According to r²SCAN, tetragonal AlRu2Sc3 [P4/mmm] has a shear elastic modulus of 60.0 GPa, a Young's modulus of 154 GPa, a ν of 0.28, a crystal density of 5.79 g/cc, a bulk modulus (K) of 118 GPa and a universal anisotropy index A^U of 0.12.
At the r2SCAN+rVV10 level, orthorhombic Ag4Br3I [Pmn2_1] shows a cell volume per atom of 30.8 Å^3/atom.
According to r2SCAN+rVV10, P63/mcm Y5Ge3(10-10) on P6222 CrSi2(10-10) has a shortest film–substrate distance of 2.46 Å.
According to r²SCAN, tetragonal Ga4La2RhZn3 [P-4m2] has an average Bader volume per La atom of 22.6 Å^3, an average Bader volume per Rh atom of 21.7 Å^3, an average Bader volume per Zn atom of 17.2 Å^3 and an average Bader volume per Ga atom of 18.7 Å^3.
At the PET-OMat-S (machine-learned potential) level, monoclinic Ag4CaIn2Sr5 [C2/m] shows a lowest zone-center optical phonon frequency (negative if imaginary) of 19.76 cm-1.
According to r2SCAN+U, calcite-type CMnO3 has a critical temperature for antiferromagnetic order of 27 K, a mean-field estimate of the ordering temperature of 37 K, a Curie–Weiss temperature of -49 K, a magnon bandwidth of 4.4 meV, a max. magnon speed of 1.7 km s⁻¹ and a slowest magnon speed of 1.3 km s⁻¹. In experiments on CMnO3 (R-3c), the Néel temperature is 32 K (rhodochrosite) and the Curie-Weiss temperature is -64.5 K.
According to HSE06+D3(BJ), 3R-WS2 [R3m] (+2.4% uniaxial strain along [1-100], other dimensions held) has a calculated Eg of 1.46 eV. In experiments on unstrained WS2 (3R, R3m), the optical gap is 2.07 eV.
According to HSE, chalcopyrite GeN2Zn has a net magnetic moment μ of 0.00 μB per atom.
At the r²SCAN level, rhombohedral Eu3S8Si2 [R-3c] shows a net magnetic moment μ of 1.46 μB per atom.
At the r2SCAN with HSE06 band edges level, CrRu on top of a-HfSiO4 (remark: a learned potential made the glass; doubtful) shows a Schottky barrier to the valence band of 4.46 eV.
According to r²SCAN, the 99Ru Mössbauer effect in triclinic Co2Ir5Ru2 [P-1] has a Ru IS vs. Ru metal of -0.08 mm/s, a Ru Mössbauer quadrupole coupling constant e²qQ of 0.13 mm/s, a Ru-site Vzz of 1.68 ×10²¹ V/m² and a Ru quadrupolar asymmetry parameter ηQ of 0.04.
At the r2SCAN+rVV10 level, CrSeS [R3m] shows a S-site Vzz of -2.24 ×10²¹ V/m², a S quadrupolar asymmetry parameter ηQ of 0.00, a magnitude of e²qQ/h at the S site of 3.75 MHz and a position of the highest-frequency peak in the sulfur NQR spectrum of 1.88 MHz.